Sr3LaY2Te6 (strontium lanthanum yttrium telluride) [C2/m]
functional: r²SCAN+rVV10
states at the Fermi level per eV per atom of its element (Sr 4d): 0.36
states at the Fermi level per eV per atom of its element (La 5d): 1.18
states at the Fermi level per eV per atom of its element (La 4f): 0.18
states at the Fermi level per eV per atom of its element (Y 4d): 1.13
states at the Fermi level per eV per atom of its element (Te 5s): 0.004
states at the Fermi level per eV per atom of its element (Te 5p): 0.065

Zr3CoNiRhAl3 [P-6]
functional: DFT-r2SCAN
states at the Fermi level per eV per atom of its element (Zr 4d): 0.57
states at the Fermi level per eV per atom of its element (Co 3d): 0.60
states at the Fermi level per eV per atom of its element (Ni 3d): 0.38
states at the Fermi level per eV per atom of its element (Rh 4d): 0.35
states at the Fermi level per eV per atom of its element (Al 3p): 0.36